Calculated properties

At the MACE-MPA-0 (machine-learned potential) level, Hf2WCr2Mo (space group C2/m) shows a K<sub>0</sub> of 203 GPa.
According to r2SCAN, Ni<sub>2</sub>CuAl<sub>4</sub> (space group R-3m, #166) has a K<sub>0</sub> of 140 GPa.